{"compound": "DyRh3B2", "space_group": "No. 191", "method": "r²SCAN", "ħω_p (intraband, unscreened) [eV]": 4.92, "lowest unscreened intraband plasma energy over electric-field directions [eV]": 2.97, "lowest plasmon excitation energy [eV]": 12.97, "Q_LSP (−ε′/ε″) at 633 nm": 0.17, "total solar absorptance of an opaque surface [%]": 40, "luminous transmittance of a 10 nm thick film [%]": 30}
{"compound": "MgPd4Ga2Al", "space_group": "R-3m", "method": "r²SCAN", "ħω_p (intraband, unscreened) [eV]": 7.03, "lowest unscreened intraband plasma energy over electric-field directions [eV]": 5.95, "lowest plasmon excitation energy [eV]": 2.53, "optical transparency window width ΔE above the plasmon [eV]": 0.00, "Q_LSP (−ε′/ε″) at 633 nm": 3.3, "total solar absorptance of an opaque surface [%]": 25}
{"compound": "KMo3Te3", "space_group": "P63/m", "method": "r2SCAN+rVV10", "ħω_p (intraband, unscreened) [eV]": 1.57, "lowest unscreened intraband plasma energy over electric-field directions [eV]": 0.14, "lowest plasmon excitation energy [eV]": 0.66, "interband absorption edge [eV]": 1.37, "optical transparency window width ΔE above the plasmon [eV]": 0.70, "total solar absorptance of an opaque surface [%]": 61}
{"compound": "KBaAu2H6", "space_group": "No. 15", "method": "r²SCAN", "ħω_p (intraband, unscreened) [eV]": 2.34, "lowest unscreened intraband plasma energy over electric-field directions [eV]": 1.36, "total solar absorptance of an opaque surface [%]": 69, "luminous transmittance of a 10 nm thick film [%]": 79, "width of the photon-energy range with hyperbolic dispersion [eV]": 0.00, "absorptive part ε_2 of the interband dielectric function averaged from 800 to 2500 nm": 7.8}